formula & space group & case & functional & result \\
\hline
sphalerite-type cadmium telluride & - & arsenic replacing tellurium paired with phosphorus replacing tellurium (As$_\text{Te}$–P$_\text{Te}$) & r²SCAN & association energy (As$_\text{Te}$ (q = -1) + P$_\text{Te}$ (q = -1) -> (As$_\text{Te}$-P$_\text{Te}$) (q = -2), energy released on pairing) -0.31 eV \\
Bi$_2$OF$_4$ & C2/c, monoclinic & - & r2SCAN+rVV10 & isochoric specific heat capacity (298 K) 0.303 J g⁻¹ K⁻¹ \\
In$_5$Te & Cmmm, orthorhombic & - & r²SCAN & V$_{zz}$(Te) 13.6 ×10²¹ V/m²; EFG asymmetry parameter η at the Te site 0.15 \\
Mg$_4$SnBi & C2/c & - & r²SCAN & ħω_p 4.12 eV; root-mean-square Fermi velocity 7.71 ×10⁵ m/s; product of resistivity and mean free path 23.2 ×10⁻¹⁶ Ω m²; ω$_p$,min 3.71 eV; ω$_p$,max 4.65 eV; resistivity–mean free path product along the best axis 18.9 ×10⁻¹⁶ Ω m² \\
Al$_2$Cu$_2$Pd$_2$TiHf & P$\bar{4}$m2, tetragonal & - & r²SCAN & cell volume per atom 14.9 Å³ per atom \\
Cd$_2$Th(11$\bar{2}$0) surface & P6/mmm, hexagonal & 10.0 Å thick & r²SCAN & γ$_{surf}$ 1.00 J/m² \\
W$_3$Ta & P4/mmm, tetragonal & - & r²SCAN & electron-phonon coupling parameter λ$_{ep}$ 0.16; partial λ of the lowest three phonon branches relative to λ$_{tot}$ 28 %; critical temperature for superconductivity 0.00 K; superconducting critical temperature T$_c$ (anisotropic calculation) 0.00 K; renormalized Sommerfeld coefficient γ$_0$(1 + λ$_{ep}$) 3.5 mJ/(K² mol of formula units); electronic density of states N(E$_F$) for both spin directions 0.32 per eV per atom \\
Li4Sr2PbSn & Pmm2 & - & r²SCAN & Li–Li nearest-neighbor distance 2.82 Å; shortest Li–Sn distance 2.84 Å; shortest Li–Pb distance 2.87 Å; shortest Li–Sr distance 3.46 Å; shortest Sr–Pb distance 3.47 Å \\
CaAuSb & P63/mmc & - & r²SCAN & solar absorptance α$_s$ (opaque) 53 %; light transmittance τ$_v$ of a 10 nm layer 20 %; hyperbolic window width 0.00 eV; mean imaginary dielectric constant ε₂ due to interband transitions at wavelengths of 800 to 2500 nm 8.2 \\
Ir$_5$Y$_3$B$_2$ & P4/mbm, tetragonal & - & r²SCAN & ħω_p 3.12 eV; root-mean-square Fermi velocity 5.08 ×10⁵ m/s; product of resistivity and mean free path 27.5 ×10⁻¹⁶ Ω m²; ω$_p$,min 2.60 eV; ω$_p$,max 3.95 eV; resistivity–mean free path product along the best axis 16.3 ×10⁻¹⁶ Ω m² \\
Gd2CoSi2 & C2/m & - & r²SCAN & on-site magnetic moment m_Co -1.15 Bohr magnetons \\
Zn$_3$MgO$_4$ & Cm, monoclinic & fluorine replacing oxygen (F$_\text{O}$), Wyck. 2a, frac. coords. 0.56 0 0.22, most defect-favoring growth limit & r2SCAN with HSE06 band edges & midgap formation energy -0.23 eV \\